DFT results

AgAu14Sn in P4/mmm, tetragonal / r²SCAN / reflectance (450 nm) 48 % / reflectance (550 nm) 66 % / reflectance (633 nm) 79 % / reflectance (650 nm) 81 %
sillenite-type Bi12GaO20 / r²SCAN / reflectance (450 nm) 20 % / reflectance (550 nm) 18 % / reflectance (633 nm) 16 % / reflectance (650 nm) 16 %